First-principles data

Crystal; Space group; Functional; Remark; Result
GeMoO5; Pnma; r2SCAN+rVV10; -; E_form -1.91 eV atom⁻¹
Ni(001) coating on LaAlO3(10−10); -; r2SCAN+rVV10; this method failed a lab check: a work of adhesion's change between two substrates; "work of separation (WoS) 1.46 J m⁻²; adhesion work (no more than twice the surface energy of the metal) 1.46 J m⁻²; Young–Dupré contact angle 120 degrees"